Calculated properties

Task: estimate the r²SCAN+rVV10 with HSE06 band edges result for the zinc-blende AlSb (100)/tetragonal CdZnTe2 (001) [zincblende (100)] heterointerface, coincidence cell 4 (remark: not checked against measurements).
Answer: valence band discontinuity ΔE_v (positive if higher in AlSb) 0.01 eV and conduction band discontinuity ΔE_c (positive if higher in AlSb) 0.03 eV

Q: What does r²SCAN+rVV10 with HSE06 band edges give for the rhombohedral Al2O3 (01-12)/orthorhombic GdAlO3 (110) heterointerface (remark: 4f levels left out)?
A: The valence band discontinuity ΔE_v (positive if higher in Al2O3) is 0.0801 eV and the conduction band discontinuity ΔE_c (positive if higher in Al2O3) is 1.44 eV.

Q: What does r²SCAN+rVV10 with HSE06 band edges give for the rhombohedral NaInS2 (10-11)/monoclinic SrSiO3 (11-1) heterointerface?
A: The valence band discontinuity ΔE_v (positive if higher in NaInS2) is 2.49 eV and the conduction band discontinuity ΔE_c (positive if higher in NaInS2) is -1.16 eV.

Q: What does r²SCAN+rVV10 with HSE06 band edges give for I41/amd TaBO4(100) on Pca21 CoAsS(120)?
A: The valence band discontinuity ΔE_v (positive if higher in TaBO4) is -2.89 eV and the conduction band discontinuity ΔE_c (positive if higher in TaBO4) is 0.62 eV.

Q: What does r²SCAN+rVV10 with HSE06 band edges give for the orthorhombic PtF4 (100)/cubic AlP (110) heterointerface?
A: The valence band discontinuity ΔE_v (positive if higher in PtF4) is -1.13 eV and the conduction band discontinuity ΔE_c (positive if higher in PtF4) is -0.09 eV.

Q: What does r²SCAN+rVV10 with HSE06 band edges give for the cubic Si (111)/rhombohedral InSe (0001) heterointerface?
A: The valence band discontinuity ΔE_v (positive if higher in Si) is -0.56 eV and the conduction band discontinuity ΔE_c (positive if higher in Si) is -0.57 eV.

Task: estimate the r²SCAN+rVV10 with dielectric-dependent hybrid r²SCAN band edges result for the cubic CuCl (110)/cubic Si (110) heterointerface (remark: this method missed its lab check).
Answer: valence band discontinuity ΔE_v (positive if higher in CuCl) -0.96 eV and conduction band discontinuity ΔE_c (positive if higher in CuCl) 0.97 eV

Task: estimate the r²SCAN+rVV10 with HSE06 band edges result for the tetragonal ZnSnAs2 (101)/tetragonal CdSnP2 (101) heterointerface, coincidence cell 3 (remark: not checked against measurements).
Answer: valence band discontinuity ΔE_v (positive if higher in ZnSnAs2) 0.45 eV and conduction band discontinuity ΔE_c (positive if higher in ZnSnAs2) -0.10 eV

Q: What does r²SCAN+rVV10 with HSE06 band edges give for the rhombohedral Sr3P2O8 (0001)/cubic K2Se (111) heterointerface?
A: The valence band discontinuity ΔE_v (positive if higher in Sr3P2O8) is -1.84 eV and the conduction band discontinuity ΔE_c (positive if higher in Sr3P2O8) is 2.73 eV.

Task: estimate the r²SCAN+rVV10 with HSE06 band edges result for P63/mmc SrIn2P2(0001) on F-43m BAs(111)B.
Answer: valence band discontinuity ΔE_v (positive if higher in SrIn2P2) 0.20 eV and conduction band discontinuity ΔE_c (positive if higher in SrIn2P2) -0.55 eV

Q: What does r²SCAN+rVV10 with HSE06 band edges give for the SiC (110) (F-43m)/rhombohedral BaTiF6 (11-20) heterointerface?
A: The valence band discontinuity ΔE_v (positive if higher in SiC) is 5.72 eV and the conduction band discontinuity ΔE_c (positive if higher in SiC) is 1.31 eV.

Task: estimate the r²SCAN+rVV10 with HSE06 band edges result for the tetragonal SrHBr (001)/cubic Si (110) heterointerface, coincidence cell 2.
Answer: valence band discontinuity ΔE_v (positive if higher in SrHBr) -1.60 eV and conduction band discontinuity ΔE_c (positive if higher in SrHBr) 2.06 eV

Q: What does r²SCAN+rVV10 with HSE06 band edges give for the hexagonal PbI2 (0001) [4H polytype]/hexagonal MoS2 (0001) heterointerface?
A: The valence band discontinuity ΔE_v (positive if higher in PbI2) is -0.841 eV and the conduction band discontinuity ΔE_c (positive if higher in PbI2) is -0.0885 eV.

Task: estimate the r²SCAN+rVV10 with HSE06 band edges result for the rhombohedral CrCl3 (0001)/tetragonal AlInP2 (100) [zincblende (110)] heterointerface.
Answer: valence band discontinuity ΔE_v (positive if higher in CrCl3) -2.50 eV and conduction band discontinuity ΔE_c (positive if higher in CrCl3) -0.78 eV

Task: estimate the r²SCAN+rVV10 with HSE06 band edges result for the cubic KCl (100)/cubic K2PtCl6 (100) heterointerface.
Answer: valence band discontinuity ΔE_v (positive if higher in KCl) -0.426 eV and conduction band discontinuity ΔE_c (positive if higher in KCl) 3.24 eV

Task: estimate the r²SCAN+rVV10 with HSE06 band edges result for P-1 HfZrO4(001) [baddeleyite (001)] on Pnma SrCO3(101).
Answer: valence band discontinuity ΔE_v (positive if higher in HfZrO4) 0.74 eV and conduction band discontinuity ΔE_c (positive if higher in HfZrO4) -0.29 eV

Task: estimate the r²SCAN+rVV10 with HSE06 band edges result for the cubic Rb2O (100)/cubic GaSb (110) heterointerface.
Answer: valence band discontinuity ΔE_v (positive if higher in Rb2O) -0.10 eV and conduction band discontinuity ΔE_c (positive if higher in Rb2O) 2.04 eV

Q: What does r²SCAN+rVV10 with HSE06 band edges give for the tetragonal AlInP2 (112) [zincblende (110)]/zircon-type HfSiO4 (101) heterointerface?
A: The valence band discontinuity ΔE_v (positive if higher in AlInP2) is 2.72 eV and the conduction band discontinuity ΔE_c (positive if higher in AlInP2) is -2.38 eV.

Task: estimate the r²SCAN+rVV10 with HSE06 band edges result for the orthorhombic GeS (100)/hexagonal BeO (10-10) heterointerface.
Answer: valence band discontinuity ΔE_v (positive if higher in GeS) 3.87 eV and conduction band discontinuity ΔE_c (positive if higher in GeS) -4.03 eV

Task: estimate the r²SCAN+rVV10 with HSE06 band edges result for the orthorhombic Ag2O3 (010)/hexagonal MoSe2 (0001) heterointerface.
Answer: valence band discontinuity ΔE_v (positive if higher in Ag2O3) -0.750 eV and conduction band discontinuity ΔE_c (positive if higher in Ag2O3) -0.451 eV

Q: What does r²SCAN+rVV10 with HSE06 band edges give for the SiO2 (100) (P4_32_12)/cubic InP (111)A heterointerface, coincidence cell 2?
A: The valence band discontinuity ΔE_v (positive if higher in SiO2) is -3.10 eV and the conduction band discontinuity ΔE_c (positive if higher in SiO2) is 3.11 eV.

Q: What does r²SCAN+rVV10 with HSE06 band edges give for the cubic GeTe (111)/rhombohedral BaSnF6 (11-20) heterointerface?
A: The valence band discontinuity ΔE_v (positive if higher in GeTe) is 6.73 eV and the conduction band discontinuity ΔE_c (positive if higher in GeTe) is -0.74 eV.

Task: estimate the r²SCAN+rVV10 with HSE06 band edges result for Fm-3m CaS(100) on Fd-3m Si(100), fit 3.
Answer: valence band discontinuity ΔE_v (positive if higher in CaS) -2.08 eV and conduction band discontinuity ΔE_c (positive if higher in CaS) 0.199 eV

Task: estimate the r²SCAN+rVV10 with HSE06 band edges result for the tetragonal SnO (001)/cubic PbS (100) heterointerface.
Answer: valence band discontinuity ΔE_v (positive if higher in SnO) -0.0471 eV

Q: What does r²SCAN+rVV10 with HSE06 band edges give for the tetragonal AgInSe2 (101)/cubic K2O (110) heterointerface?
A: The valence band discontinuity ΔE_v (positive if higher in AgInSe2) is 0.119 eV and the conduction band discontinuity ΔE_c (positive if higher in AgInSe2) is -2.21 eV.

Task: estimate the r²SCAN+rVV10 with HSE06 band edges result for the cubic SrTiO3 (100)/rhombohedral YOF (0001) heterointerface.
Answer: valence band discontinuity ΔE_v (positive if higher in SrTiO3) 0.566 eV and conduction band discontinuity ΔE_c (positive if higher in SrTiO3) -2.76 eV

Task: estimate the r²SCAN+rVV10 with HSE06 band edges result for P21/c Ba2Bi2O5(011) on Fm-3m ScN(100).
Answer: valence band discontinuity ΔE_v (positive if higher in Ba2Bi2O5) -1.63 eV and conduction band discontinuity ΔE_c (positive if higher in Ba2Bi2O5) 0.18 eV

Task: estimate the r²SCAN+rVV10 with HSE06 band edges result for the trigonal Ge2As2Te5 (0001)/hexagonal MoTe2 (0001) heterointerface.
Answer: valence band discontinuity ΔE_v (positive if higher in Ge2As2Te5) 0.436 eV and conduction band discontinuity ΔE_c (positive if higher in Ge2As2Te5) -0.320 eV

Task: estimate the r²SCAN+rVV10 with HSE06 band edges result for the cubic K2Pt (111)/orthorhombic MoO3 (100) heterointerface.
Answer: valence band discontinuity ΔE_v (positive if higher in K2Pt) 2.27 eV and conduction band discontinuity ΔE_c (positive if higher in K2Pt) 0.90 eV

Task: estimate the r²SCAN+rVV10 with HSE06 band edges result for the antifluorite Li2O (111)/trigonal MgAl2C2 (0001) heterointerface.
Answer: valence band discontinuity ΔE_v (positive if higher in Li2O) -4.76 eV and conduction band discontinuity ΔE_c (positive if higher in Li2O) -0.616 eV

Task: estimate the r²SCAN+rVV10 with HSE06 band edges result for the tetragonal SnO2 (100)/orthorhombic SrZrO3 (001) heterointerface.
Answer: valence band discontinuity ΔE_v (positive if higher in SnO2) 0.340 eV and conduction band discontinuity ΔE_c (positive if higher in SnO2) -2.11 eV

Q: What does r²SCAN+rVV10 with HSE06 band edges give for R-3m RbHoSe2(10-11) on I-42d AgGaS2(110) (remark: 4f levels left out)?
A: The valence band discontinuity ΔE_v (positive if higher in RbHoSe2) is 0.19 eV and the conduction band discontinuity ΔE_c (positive if higher in RbHoSe2) is 0.48 eV.